crystal; symmetry; system; theory; remark; result; measured
Pd3PtB; Imma; -; DFT-r2SCAN; -; states at Fermi level with spin-orbit coupling 0.34 per eV per atom; -
Ac4Si2Cl3; P-3m1; -; r2SCAN+rVV10; -; volume 32.5 Å³ per atom; -
Ba3W2O9; R-3m; -; DFT-r2SCAN; -; bulk modulus 109 GPa; -
ordered GeSe0.25Te0.75; Pmc21; (001) in-plane biaxial strain of +3%; GW (G0W0 from r2SCAN); -; theoretical band gap 0.76 eV; -
NaBa3SbS6; R-3c; -; r2SCAN+rVV10; -; volume 26.7 Å³ per atom; -
full-Heusler Co2VSi; -; -; DFT-r2SCAN; -; "elastic constant (C11) 329 GPa; elastic constant (C12) 199 GPa; elastic constant (C44) 157 GPa"; -
Ni3Mo2O8(SeO3); P-1; -; DFT-HSE06; -; "sizes of the largest moments within atomic spheres (Ni) 1.71 μB; sizes of the largest moments within atomic spheres (O) 0.11 μB"; -
Co5Al4; I4/mmm; (001) in-plane biaxial strain of -4.5%; DFT-r2SCAN; -; net moment 0.48 μB per atom; -
Zr4ZnC2; Cmcm; -; DFT-r2SCAN; -; "absorption of a small sphere in water (400 to 700 nm) 15 μm²/μm³; absorption of a small sphere in water (700 to 1350 nm) 7.3 μm²/μm³"; -
GaGeO3; P-31m; -; the study of doping limits (r2SCAN, against HSE06's band edges); -; "n-type doping limit below the conduction-band bottom 0.68 eV; p-type doping limit above the valence-band top 2.25 eV"; -
ScGaSe2O6F2; Pm; same cell size and shape as LuScSe2O6F2; DFT-HSE06; -; theoretical band gap 3.74 eV; -
CaPu(BO3)2; R-3; -; DFT-HSE06; -; theoretical least direct gap 3.27 eV; -
NdCuBi2; P4/nmm; -; r2SCAN+rVV10; -; energy of formation -0.58 eV per atom; -
CuCdAlO3; Cm; -; DFT-r2SCAN; -; "density 5.603 g/cm³; mean distance to the nearest neighbour 1.872 Å; lattice constant a 10.84 Å; lattice constant b 3.119 Å; lattice constant c 4.740 Å; β of the conventional cell 111.8 °"; -
MnPd2In; Fm-3m; (001) in-plane biaxial strain of +1.5%; r2SCAN+SOC; -; "density of states within about 0.2 eV of the Fermi level 0.428 states/eV per atom; largest spin moment on one atom 4.187 μB; largest orbital moment on one atom, in size 0.007 μB"; unstrained MnPd2In (cubic, Fm-3m): ordered moment = 4.3 μB (for Mn, 4.2 K)
LiVPtZn; F-43m; same cell size and shape as LiNbPtZn; DFT-HSE06; doubtful: a missing or small moment may come from starting with too little spin, or none; bulk modulus 100 GPa; -